DFT results

RuIr [P4/mmm] by r2SCAN → unit cell volume 27.83 Å³, number of atoms in the cell 2
BaZnCu2P2 [P-3m1] by r2SCAN → unit cell volume 107.8 Å³, number of formula units Z 1